Computed values

Ag3In2(AsO4)3 [C2/c, no. 15] | r2SCAN | shear modulus: 32.7 GPa | Young's modulus: 87.4 GPa | Poisson ratio: 0.34 | density: 6.02 g/cm³ | hydrostatic bulk modulus: 86.5 GPa | universal anisotropy index: 0.51
Sr2VWO6 [C2/m, no. 12] | r2SCAN+U | distance to the next valence band of its spin: 0.12 eV
Mg5HgSi [P4/mmm, no. 123] | r2SCAN | formation energy: -0.12 eV/atom
RuTa2O7F [Cmmm, no. 65], at 300 kelvin | r2SCAN | lattice thermal conductivity within one 100 nm grain (a): 7.4 W/(m K) | lattice thermal conductivity within one 100 nm grain (b): 8.0 W/(m K) | lattice thermal conductivity within one 100 nm grain (c): 14 W/(m K)
Nb3CrMo4 [P4/mmm, no. 123], using the Nb3TiMo4 cell parameters | r2SCAN | density of states within about 0.2 eV of the Fermi level: 0.541 states/eV per atom
Mg4Ga2N [I41/amd, no. 141] | r2SCAN | density: 3.69 g/cm³ | energy above competing phases: -2 meV/atom | cohesive energy: 2.91 eV/atom | states at Fermi level: 0.11 per eV per atom
GdTbAg2Te4 [Cmm2, no. 35] | r2SCAN+rVV10 | electron effective mass: 0.58 m_e
Nd5Co21B4 [P6/mmm] | r2SCAN | field gradient Vzz (B): -0.41 ×10²¹ V/m² | field gradient's asymmetry (B): 0.12 | quadrupole coupling size (B): 0.400 MHz | highest NQR line (B): 0.200 MHz